DFT results

Task: estimate the DFT (r2SCAN) result for BaLa2Zn intermetallic in P4/mmm.
Answer: La quadrupolar coupling constant CQ (absolute value) 44.8 MHz and highest NQR transition frequency for La 9.60 MHz

Q: What does DFT (r2SCAN) give for MgNi2Si (magnesium nickel silicide) in Pnma?
A: The Ni quadrupolar coupling constant CQ (absolute value) is 7.82 MHz, the highest NQR transition frequency for Ni is 3.96 MHz, the Vzz(Si) is 2.90 ×10²¹ V/m² and the η of the EFG at Si is 0.09.

Task: estimate the DFT (r2SCAN) result for Sc2TiNi2 intermetallic in Immm.
Answer: Ti quadrupolar coupling constant CQ (absolute value) 44.1 MHz, highest NQR transition frequency for Ti 9.17 MHz, Vzz(Ni) 0.49 ×10²¹ V/m², η of the EFG at Ni 0.95, Ni quadrupolar coupling constant CQ (absolute value) 1.91 MHz and highest NQR transition frequency for Ni 1.09 MHz

Task: estimate the DFT (r2SCAN) result for LaSc2In3 in P4/mmm.
Answer: Sc quadrupolar coupling constant CQ (absolute value) 1.25 MHz and highest NQR transition frequency for Sc 0.269 MHz